Formula & Space group & Functional & ΔE relative to the I-42m configuration [meV/atom] \\
\hline
BeCu2ZrS4 & Ama2 & r²SCAN & -27.91 \\